Simulation summary

At the r2SCAN+rVV10 level, ordered CsI0.75Br0.25 in Cmmm, #65 shows a minimum cesium–bromine bond distance d_min of 3.69 Å and a minimum cesium–iodine bond distance d_min of 3.78 Å.
At the r2SCAN+rVV10 level, C14H14Au2Cl2FeO2 in P-1, #2 shows a mean atoms-in-molecules (AIM) basin volume for Fe of 10.2 Å³, a mean atoms-in-molecules (AIM) basin volume for Au of 28.1 Å³, a mean atoms-in-molecules (AIM) basin volume for H of 6.1 Å³, a mean atoms-in-molecules (AIM) basin volume for C of 9.7 Å³, a mean atoms-in-molecules (AIM) basin volume for O of 14.1 Å³ and a mean atoms-in-molecules (AIM) basin volume for Cl of 31.0 Å³.